DFT results

| Formula | Space group | Functional | Remark | Magnetic moment per atom [μ_B/atom] |
|---|---|---|---|---|
| trigonal LiScTeSe | P3m1 | r2SCAN+rVV10 | - | 0.00 |
| tetragonal Y2Ru2In | P4/mbm | r²SCAN | - | 0.00 |
| monoclinic Cu7Sn3S10 | C2 | PBE | - | 0.00 |
| TaNb2S6 | P-31m | r2SCAN+rVV10 | - | 0.00 |
| trigonal Sc2SF2 | P-3m1 | PBEsol | - | 0.00 |
| Rb2NaP | Cmcm | HSE06 | - | 0.00 |
| Cs4Cu4S5 | Cmmm | r²SCAN | - | 0.00 |
| Y4Cu3Al5 | P2/m | r²SCAN | - | 0.00 |
| LiBa4W2N7 | P2/c | r2SCAN+rVV10 | - | 0.00 |
| Sr2NiO3 | Cmcm | r²SCAN | - | 0.00 |
| tetragonal NaMgAs | P4/nmm | r²SCAN | - | 0.00 |
| orthorhombic Li7Fe9O16 | P222 | r2SCAN+U | - | 0.09 |
| monoclinic KAs4O6F | C2/m | HSE06+D3 | - | 0.00 |
| orthorhombic rubidium aluminate | Cmce | r²SCAN | - | 0.00 |
| tetragonal Tl4SnSe3 | I4/mcm | PBE | - | 0.00 |
| monoclinic ferric hydroxide | Cc | r2SCAN+U+rVV10 | - | 0.00 |
| tetragonal Mg3B2N4 | P42/mcm | r²SCAN | - | 0.00 |
| monoclinic LiSrN3 | C2/m | PBE | - | 0.00 |
| hexagonal EuAu3 | P63/mmc | r²SCAN | - | 0.00 |
| orthorhombic KLiPdSb2 | Cmcm | r2SCAN+rVV10 | - | 0.00 |
| triclinic LaYNiMnO6 | P-1 | r²SCAN | - | 0.50 |
| orthorhombic Sr2Pr5Pt7 | Cmcm | r2SCAN+rVV10 | 4f moments left out | 0.00 |
| VOClF | Ima2 | r2SCAN+U | - | 0.25 |
| C2H2I2 | P21/c | r2SCAN+rVV10 | - | 0.00 |
| triclinic C6H4O4S2 | P1 | r2SCAN+D4 | - | 0.00 |
| Y2SiBr | P63/mmc | r²SCAN | - | 0.00 |
| ZnGe2P2 | P1 | r²SCAN | - | 0.00 |
| TiCrCo2Sb2 | R3m | PBEsol | - | 0.33 |
| rhombohedral BeB2O4 | R-3 | HSE06 | - | 0.00 |
| orthorhombic YGaAl | Pnma | r²SCAN | - | 0.00 |
| tetragonal VTcBr6 | P42/m | r2SCAN+U+rVV10 | - | 0.00 |
| Cd3O(OH)4 | R-3m | vdW-DF-cx | - | 0.00 |